crystal; symmetry; method; result
HfV2Ta6C6; Immm; DFT-r2SCAN; "volume of the unit cell (30 atoms) 377.8 Å³; volume per atom 12.59 Å³"
Ca4OCl6; R3m; DFT-PBE; "unit cell volume (hexagonal axes) 871.9 Å³; number of formula units Z 3"
RbPF6; Pa-3; DFT-r2SCAN; "unit cell volume (Z = 4) 470.1 Å³; volume per atom 14.69 Å³"
Sr3Pd3In; Cmcm; DFT-r2SCAN; "unit cell volume 740.9 Å³; number of formula units Z 4"
AuInPd; F-43m; DFT-HSE06; volume of the conventional unit cell (Z = 4) 251.6 Å³
HfSnW2O10; Cm; DFT-PBE; volume of the conventional unit cell (Z = 2) 390.0 Å³
HfMnAu6; C2/m; DFT-PBEsol; volume of the conventional unit cell (Z = 2) 272.0 Å³
Hg6S2SeTe3; P3m1; Stillinger-Weber (force field); volume of the conventional unit cell (Z = 1) 355.4 Å³
Mg2Zn3S3Te2; R3m; DFT-HSE06; unit cell volume (hexagonal axes, 30 atoms) 739.4 Å³
ZrIrCu; Cmcm; DFT-r2SCAN; "unit-cell volume 196.3 Å³; number of atoms in the cell 12"
Ba2ZrSnO6; P4/mmm; DFT-PBE; "cell volume V 149.4 Å³; number of atoms in the cell 10; volume per atom 14.94 Å³"
Sr4S3Se; Pm-3m; DFT-PBEsol; "unit cell volume (8 atoms) 219.1 Å³; volume per atom 27.39 Å³"